DFT results

LaMnOSb [P4/nmm], (101) face, terminated by Sb over MnO
functional: r²SCAN
height of occupied surface states above the valence-band maximum (VBM): 0.52 eV
directionally averaged tensile surface stress: 0.5 N/m

ordered Ga0.5Al0.5BO3 [R-3], (10-14) face, terminated by 2 O over GaAlB2O2
functional: r²SCAN
height of occupied surface states above the valence-band maximum (VBM): 0.60 eV
lowest empty surface level below the bottom of the conduction band: 0.51 eV
directionally averaged tensile surface stress: 2.7 N/m

C2CaO6Zn [R-3], (10-14) face, terminated by O over O and C
functional: r²SCAN
height of occupied surface states above the valence-band maximum (VBM): 0.30 eV
directionally averaged tensile surface stress: 1.4 N/m

MgCr2O4 (magnesium chromite) [Cmcm], (131) face, terminated by half a layer of O over half a layer of MgO, half a layer of Cr2O, half a layer of MgO, half a layer of O and O
functional: r2SCAN+U
height of occupied surface states above the valence-band maximum (VBM): 0.26 eV
lowest empty surface level below the bottom of the conduction band: 1.09 eV
directionally averaged tensile surface stress: 1.6 N/m

CsOH·3H2O [P2_1/c], (10-1) face, terminated by H over CsH
functional: r2SCAN+rVV10
height of occupied surface states above the valence-band maximum (VBM): 0.38 eV
directionally averaged tensile surface stress: 0.2 N/m